Computed values

AgScP2S6 (space group No. 163), mobile holes (h⁺) by HSE06 + spin-orbit coupling → Seebeck coefficient α for a doping density of 1e+18/cm³ at 900 K 830 μV/K, Seebeck coefficient α for a doping density of 1e+19/cm³ at 900 K 631 μV/K, Seebeck coefficient α for a doping density of 1e+20/cm³ at 900 K 433 μV/K, Seebeck coefficient α for a doping density of 1e+21/cm³ at 900 K 234 μV/K
InAlP2 (space group No. 115), mobile holes (h⁺) by r2SCAN + spin-orbit coupling → Seebeck coefficient α for a doping density of 1e+18/cm³ at 900 K 682 μV/K, Seebeck coefficient α for a doping density of 1e+19/cm³ at 900 K 485 μV/K, Seebeck coefficient α for a doping density of 1e+20/cm³ at 900 K 294 μV/K, Seebeck coefficient α for a doping density of 1e+21/cm³ at 900 K 140 μV/K
Al2SiS (space group No. 122), mobile holes (h⁺) by HSE06 + spin-orbit coupling → Seebeck coefficient α for a doping density of 1e+18/cm³ at 900 K 811 μV/K, Seebeck coefficient α for a doping density of 1e+19/cm³ at 900 K 613 μV/K, Seebeck coefficient α for a doping density of 1e+20/cm³ at 900 K 416 μV/K, Seebeck coefficient α for a doping density of 1e+21/cm³ at 900 K 227 μV/K
Ge3Sb4O12 (space group I-43d), electrons by r2SCAN + spin-orbit coupling → Seebeck coefficient α for a doping density of 1e+18/cm³ at 900 K -775 μV/K, Seebeck coefficient α for a doping density of 1e+19/cm³ at 900 K -576 μV/K, Seebeck coefficient α for a doping density of 1e+20/cm³ at 900 K -378 μV/K, Seebeck coefficient α for a doping density of 1e+21/cm³ at 900 K -178 μV/K
YSiTe3 (space group No. 162), electrons as charge carriers by HSE06 + spin-orbit coupling → Seebeck coefficient α for a doping density of 1e+18/cm³ at 900 K -638 μV/K, Seebeck coefficient α for a doping density of 1e+19/cm³ at 900 K -447 μV/K, Seebeck coefficient α for a doping density of 1e+20/cm³ at 900 K -253 μV/K, Seebeck coefficient α for a doping density of 1e+21/cm³ at 900 K -84 μV/K
AgCuIn2Se4 (space group No. 121), electrons as charge carriers by HSE06 + spin-orbit coupling → Seebeck coefficient α for a doping density of 1e+18/cm³ at 900 K -286 μV/K, Seebeck coefficient α for a doping density of 1e+19/cm³ at 900 K -161 μV/K
LaPO4 (space group P6222), electrons by r2SCAN + spin-orbit coupling (remark: The electrons are so heavy that they may hop rather than move in bands, which the calculation assumes) → Seebeck coefficient α for a doping density of 1e+18/cm³ at 900 K -953 μV/K, Seebeck coefficient α for a doping density of 1e+19/cm³ at 900 K -754 μV/K, Seebeck coefficient α for a doping density of 1e+20/cm³ at 900 K -556 μV/K, Seebeck coefficient α for a doping density of 1e+21/cm³ at 900 K -357 μV/K
TlInS2 (space group No. 166), electrons as charge carriers by r2SCAN + spin-orbit coupling (remark: The undoped crystal's own electrons and holes change the coefficient by 10 μV/K or more up to 10¹⁸ per cm³ at 900 K, and the second set's often at heavier doping and lower temperature too. Those values hang on the gap, and on giving electrons and holes the same relaxation time. r2SCAN usually makes a gap too narrow. HSE06 gives these bands a gap of 1.21 eV) → Seebeck coefficient α for a doping density of 1e+18/cm³ at 900 K -529 μV/K, Seebeck coefficient α for a doping density of 1e+19/cm³ at 900 K -443 μV/K, Seebeck coefficient α for a doping density of 1e+20/cm³ at 900 K -252 μV/K, Seebeck coefficient α for a doping density of 1e+21/cm³ at 900 K -93 μV/K